First-principles data

Calculations on tetragonal UAs2 (uranium diarsenide) (P4/nmm) with PBEsol yield a volume of the unit cell of 121.0 Å³, a number of atoms in the cell of 6 and a volume per atom of 20.16 Å³.
Calculations on hexagonal Rb-Au compound RbAu5 (P6/mmm) with r²SCAN yield a cell volume of 131.8 Å³ and a number of atoms in the cell of 6.
With PET-MAD-S 1.6 (machine-learned potential), we obtain for monoclinic Pd-Al-Sn compound Pd2AlSn (P2_1/c) a unit cell volume (16 atoms) of 278.5 Å³.
Calculations on monoclinic TaCrMo4C4 (tantalum chromium molybdenum carbide) (P2/m) with MACE-MPA-0 (machine-learned potential) yield a unit-cell volume (10 atoms) of 113.9 Å³ and a volume per atom of 11.39 Å³.
With AM05, we obtain for tetragonal GaAs (gallium(III) arsenide) (P4_2/mnm) a unit cell volume (8 atoms) of 192.8 Å³.
With PET-OMat-S (machine-learned potential), we obtain for ScTiCu (P4/nmm) a unit-cell volume (6 atoms) of 104.9 Å³.
Calculations on ScZnAlO4 (R3m) with rigid-ion Morse (force field) yield a volume of the conventional unit cell (hexagonal axes, 21 atoms) of 223.7 Å³.
With PBE+D3(BJ), we obtain for cubic Mg3ZnO4 (magnesium zinc oxide) (Pm-3m) a volume of the conventional unit cell of 76.61 Å³ and a number of formula units Z of 1.
Calculations on Lu2Cu2SrPbSe6 (Amm2) with HISS yield a unit-cell volume of 569.1 Å³ and a number of atoms in the cell of 24.
With r²SCAN, we obtain for tetragonal Sr2CrMoO6 (strontium chromium molybdenum oxide) (I4/m) a conventional cell volume (20 atoms) of 238.8 Å³.
With r2SCAN+D3(BJ), we obtain for Mg4ZnCdO6 (C2/m) a cell volume V (24 atoms) of 238.4 Å³.
Calculations on hexagonal Mo4SiC2P (P-6m2) with r²SCAN yield a unit cell volume of 102.1 Å³ and a number of atoms in the cell of 8.
With SevenNet-0 (machine-learned potential), we obtain for tetragonal Zr-Pt compound Zr5Pt3 (P-4m2) a cell volume V of 153.3 Å³, a number of atoms in the cell of 8 and a volume per atom of 19.17 Å³.
With PBE+D3(BJ), we obtain for tetragonal InNbS4 (indium niobium sulfide) (I-4) a conventional cell volume (Z = 2) of 308.9 Å³.
With PET-OMat-S (machine-learned potential), we obtain for orthorhombic HfS2 (hafnium disulphide) (Pca2_1) a unit cell volume of 238.5 Å³, a number of formula units Z of 4 and a volume per atom of 19.87 Å³.
With r2SCAN+rVV10, we obtain for monoclinic YPaSe4 (yttrium protactinium selenide) (C2/m) a volume of the conventional unit cell of 361.7 Å³ and a number of formula units Z of 2.
Calculations on tetragonal ordered Cd0.5Zn0.5GeAs2 (I-42m) with HSE06 yield a unit-cell volume (16 atoms) of 385.0 Å³.
Calculations on tetragonal CaCuF4 (calcium copper fluoride) (I4/mcm) with r²SCAN yield a unit-cell volume (Z = 4) of 298.8 Å³ and a volume per atom of 12.45 Å³.
Calculations on monoclinic Zr-Co-In compound Zr4Co2In5 (P2/m) with PBEsol yield a unit cell volume (Z = 1) of 216.4 Å³.
With SCAN+rVV10, we obtain for C14H10N2 (P21/c) a unit cell volume of 454.7 Å³ and a number of atoms in the cell of 52.
Calculations on orthorhombic TiIrSi2 (titanium iridium silicide) (Pmc2_1) with r²SCAN yield a volume of the conventional unit cell of 112.8 Å³ and a number of atoms in the cell of 8.
Calculations on monoclinic La3Ge2Si4 (C2/m) with r²SCAN yield a volume of the unit cell of 406.6 Å³, a number of formula units Z of 2 and a volume per atom of 22.59 Å³.
With r2SCAN+U, we obtain for CuCr2O6 (P-1) a unit cell volume (Z = 1) of 110.2 Å³.
With HSE06+D3, we obtain for sylvite (potassium chloride) a conventional cell volume of 237.7 Å³ and a number of formula units Z of 4.